DFT results

ordered Mg$_{0.8}$Zn$_{0.2}$O [No. 12], lithium substituting for zinc, in the growth limit that most favours this defect
functional: r²SCAN with HSE06 band edges
remark: further charges may be stable
E$_{f}$(q = 0, E$_{F}$ = E$_{VBM}$): 1.15 eV
E$_{f}$(q = -1, E$_{F}$ = E$_{VBM}$): 1.93 eV